## wurtzite BN, biaxially strained by -0.8% in the (11-20) plane
PBEsol results
effective mass of electrons: 0.41 m_0

## hexagonal Zr6OsBi2 (P-62m)
PBEsol with the coupling to phonons results
γ: 41.37 mJ/(mol K²)

## rhombohedral RbK2Au3As2 (R-3m), start: r²SCAN
G₀W₀@r2SCAN results
lowest direct QP gap from one-shot GW starting from r2SCAN: 1.67 eV
Eg,dir − Eg (G0W0 on r2SCAN): 0.00 eV

## ferroelectric NaNO2(100) slab, t_film = 5.3 Å
PBEsol results
E_surf: 0.21 J m⁻²